IrCu2Al4 in Cmmm was studied in DFT (PBEsol), where its cell volume equals 199.7 Å³ and its number of formula units Z equals 2.

Within HSEsol, the Ru-Co-Au compound Ru4Co3Au2 in No. 42 (remark: not the ground state; doubtful: it relaxed to a cell whose proportions differ from the given one's by over 8%) is found to have a cell volume of 495.9 Å³ and a number of formula units Z of 4.

Within r2SCAN+U, CoHfO3 (cobalt hafnium oxide) in No. 186 is found to have a cell volume of 117.7 Å³ and a number of formula units Z of 2.

Within DFT (PBEsol), Hf3TiO8 in Immm is found to have a cell volume of 284.1 Å³, a number of formula units Z of 2 and a volume per atom of 11.84 Å³.